crystal	space group	system	theory	result
LaNiGa2	Cmcm	-	r2SCAN	K0 87 GPa
Fe₂V₂O₇	No. 15	-	r²SCAN+U	largest local moment 3.32 μ_B; net magnetization 0.00 T; energy of the lowest non-ferromagnetic order relative to the ferromagnetic state -4 meV per magnetic atom
BiScS₃	No. 11	antisite Bi on the S sublattice, site multiplicity 2, Wyckoff letter e, coordinates 0.73 0.25 0.97	DD-RSH-CAM	(3+/+) level relative to the valence band maximum 0.88 eV; (3+/+) level's depth below the conduction band minimum 1.14 eV; (+/0) level relative to the valence band maximum 0.90 eV; donor ionization energy (+/0) 1.11 eV; acceptor ionization energy (0/-) 0.96 eV; (0/-) level's depth below the conduction band minimum 1.06 eV
SrPtSn	No. 12	-	r2SCAN	450 nm reflectance 38 %; 550 nm reflectance 48 %; 633 nm reflectance 54 %; 650 nm reflectance 55 %